Simulation summary

compound & symmetry & method & ρλ along the worst axis [×10⁻¹⁶ Ω m²] \\
\hline
Sr3NiSn3 & C2/m & r2SCAN & 64.4 \\
Al2Mg4Y & No. 65 & r2SCAN & 17.0 \\
NiCo3La2 & No. 166 & r2SCAN & 25.7 \\
BaPd6Au6 & Immm & r2SCAN & 19.3 \\
YSi & No. 63 & r2SCAN & 31.2 \\
Au2Mg3Ba & No. 191 & r2SCAN & 32.1 \\
In3MgLa5 & No. 193 & r2SCAN & 52.4 \\
PdNi2Nb2 & No. 127 & r2SCAN & 16.3 \\